Simulation summary

| Crystal | Space group | Theory | Result |
|---|---|---|---|
| ordered SrPt2Ge1.5Si0.5 | P-4m2 | r2SCAN meta-GGA | unscreened plasma energy of free electrons 4.90 eV; least unscreened plasma energy over polarisations 2.78 eV; lowest plasmon 13.07 eV; plasmonic quality −ε1/ε2 at 633 nm 0.89; sunlight absorbed by an opaque piece 36 %; daylight through a 10 nm film 40 % |
| CuRh4La2P3 | P-4m2 | r2SCAN meta-GGA | unscreened plasma energy of free electrons 3.03 eV; least unscreened plasma energy over polarisations 1.97 eV; lowest plasmon 15.04 eV; sunlight absorbed by an opaque piece 48 %; daylight through a 10 nm film 28 %; width of hyperbolic range 0.00 eV |
| RhIrSi | F-43m | r2SCAN meta-GGA | unscreened plasma energy of free electrons 8.41 eV; lowest plasmon 13.35 eV; plasmonic quality −ε1/ε2 at 633 nm 0.89; sunlight absorbed by an opaque piece 25 %; daylight through a 10 nm film 35 %; mean interband ε2 from 800 to 2500 nm 21 |
| In7CuBa2 | P-4m2 | r2SCAN meta-GGA | unscreened plasma energy of free electrons 4.04 eV; least unscreened plasma energy over polarisations 2.88 eV; lowest plasmon 10.63 eV; plasmonic quality −ε1/ε2 at 633 nm 0.20; sunlight absorbed by an opaque piece 39 %; daylight through a 10 nm film 21 % |
| Zr2YB6 | P6/mmm | r2SCAN meta-GGA | unscreened plasma energy of free electrons 5.06 eV; least unscreened plasma energy over polarisations 4.79 eV; lowest plasmon 19.87 eV; sunlight absorbed by an opaque piece 51 %; daylight through a 10 nm film 25 %; width of hyperbolic range 0.00 eV |
| InTcPu2 | P4/mmm | r2SCAN meta-GGA | unscreened plasma energy of free electrons 3.46 eV; least unscreened plasma energy over polarisations 1.46 eV; lowest plasmon 11.95 eV; plasmonic quality −ε1/ε2 at 633 nm 0.27; sunlight absorbed by an opaque piece 35 %; daylight through a 10 nm film 19 % |
| ZnPdSrSb2 | P4/nmm | r2SCAN meta-GGA | unscreened plasma energy of free electrons 3.34 eV; least unscreened plasma energy over polarisations 1.03 eV; lowest plasmon 12.96 eV; sunlight absorbed by an opaque piece 50 %; daylight through a 10 nm film 35 %; width of hyperbolic range 0.64 eV |
| SnIn2Ag | P-3m1 | r2SCAN meta-GGA | unscreened plasma energy of free electrons 7.45 eV; least unscreened plasma energy over polarisations 7.15 eV; lowest plasmon 11.21 eV; plasmonic quality −ε1/ε2 at 633 nm 1.7; sunlight absorbed by an opaque piece 17 %; daylight through a 10 nm film 21 % |
| Pt5ScGe | P4/mmm | r2SCAN meta-GGA | unscreened plasma energy of free electrons 4.42 eV; least unscreened plasma energy over polarisations 3.82 eV; lowest plasmon 22.58 eV; sunlight absorbed by an opaque piece 43 %; daylight through a 10 nm film 11 %; width of hyperbolic range 0.00 eV |
| Ga6ZnAg8 | R-3 | r2SCAN meta-GGA | unscreened plasma energy of free electrons 4.45 eV; least unscreened plasma energy over polarisations 4.19 eV; lowest plasmon 10.77 eV; plasmonic quality −ε1/ε2 at 633 nm 0.80; sunlight absorbed by an opaque piece 26 %; daylight through a 10 nm film 20 % |
| Fe5As | Cmmm | r2SCAN meta-GGA | unscreened plasma energy of free electrons 4.89 eV; least unscreened plasma energy over polarisations 4.38 eV; lowest plasmon 18.37 eV; plasmonic quality −ε1/ε2 at 633 nm 0.21; sunlight absorbed by an opaque piece 38 %; daylight through a 10 nm film 24 % |
| Al6CuLa | P4/mmm | r2SCAN meta-GGA | unscreened plasma energy of free electrons 3.84 eV; least unscreened plasma energy over polarisations 3.25 eV; lowest plasmon 14.42 eV; sunlight absorbed by an opaque piece 38 %; daylight through a 10 nm film 15 %; width of hyperbolic range 0.00 eV |
| ScPd8Bi2 | Immm | r2SCAN meta-GGA | unscreened plasma energy of free electrons 4.10 eV; least unscreened plasma energy over polarisations 3.22 eV; plasmonic quality −ε1/ε2 at 633 nm 0.19; sunlight absorbed by an opaque piece 39 %; daylight through a 10 nm film 23 %; width of hyperbolic range 0.00 eV |
| Cu2Al3 | P-3m1 | r2SCAN meta-GGA | unscreened plasma energy of free electrons 6.19 eV; least unscreened plasma energy over polarisations 5.80 eV; lowest plasmon 16.37 eV; sunlight absorbed by an opaque piece 37 %; daylight through a 10 nm film 16 %; width of hyperbolic range 0.00 eV |
| Mo2Sc | Fd-3m | r2SCAN meta-GGA | unscreened plasma energy of free electrons 5.70 eV; lowest plasmon 10.20 eV; plasmonic quality −ε1/ε2 at 633 nm 0.18; sunlight absorbed by an opaque piece 32 %; daylight through a 10 nm film 13 %; mean interband ε2 from 800 to 2500 nm 48 |
| Zn3NiCa2Ge4 | P-4m2 | r2SCAN meta-GGA | unscreened plasma energy of free electrons 4.87 eV; least unscreened plasma energy over polarisations 3.71 eV; lowest plasmon 14.37 eV; sunlight absorbed by an opaque piece 39 %; daylight through a 10 nm film 28 %; width of hyperbolic range 0.38 eV |
| PbEu3N | Pm-3m | r2SCAN+rVV10 | unscreened plasma energy of free electrons 1.95 eV; lowest plasmon 11.35 eV; sunlight absorbed by an opaque piece 61 %; daylight through a 10 nm film 35 %; mean interband ε2 from 800 to 2500 nm 9.1 |
| PtMo12Ge3 | Pmmm | r2SCAN meta-GGA | unscreened plasma energy of free electrons 3.82 eV; least unscreened plasma energy over polarisations 2.84 eV; lowest plasmon 23.47 eV; plasmonic quality −ε1/ε2 at 633 nm 0.01; sunlight absorbed by an opaque piece 35 %; daylight through a 10 nm film 12 % |
| CsCl-type CaPd | Pm-3m | r2SCAN meta-GGA | unscreened plasma energy of free electrons 4.81 eV; lowest plasmon 9.72 eV; plasmonic quality −ε1/ε2 at 633 nm 1.5; sunlight absorbed by an opaque piece 31 %; daylight through a 10 nm film 50 %; mean interband ε2 from 800 to 2500 nm 39 |
| Ti5ON4 | Immm | r2SCAN meta-GGA | unscreened plasma energy of free electrons 7.23 eV; least unscreened plasma energy over polarisations 6.67 eV; lowest plasmon 12.43 eV; plasmonic quality −ε1/ε2 at 633 nm 2.7; sunlight absorbed by an opaque piece 20 %; daylight through a 10 nm film 57 % |
| Ru4CrV3 | Pmmm | r2SCAN meta-GGA | unscreened plasma energy of free electrons 4.55 eV; least unscreened plasma energy over polarisations 4.31 eV; lowest plasmon 10.73 eV; sunlight absorbed by an opaque piece 36 %; daylight through a 10 nm film 11 %; width of hyperbolic range 0.00 eV |
| Ta6Nb5Au | Immm | r2SCAN meta-GGA | unscreened plasma energy of free electrons 4.01 eV; least unscreened plasma energy over polarisations 3.75 eV; lowest plasmon 21.30 eV; plasmonic quality −ε1/ε2 at 633 nm 0.47; sunlight absorbed by an opaque piece 32 %; daylight through a 10 nm film 23 % |
| ordered Hf1.5Zr0.5Si | Fmm2 | r2SCAN meta-GGA | unscreened plasma energy of free electrons 3.53 eV; least unscreened plasma energy over polarisations 2.75 eV; lowest plasmon 18.38 eV; sunlight absorbed by an opaque piece 46 %; daylight through a 10 nm film 26 %; width of hyperbolic range 0.00 eV |
| Ir2Lu3Ge3 | Cmcm | r2SCAN meta-GGA | unscreened plasma energy of free electrons 3.20 eV; least unscreened plasma energy over polarisations 2.45 eV; lowest plasmon 17.38 eV; sunlight absorbed by an opaque piece 50 %; daylight through a 10 nm film 34 %; width of hyperbolic range 0.00 eV |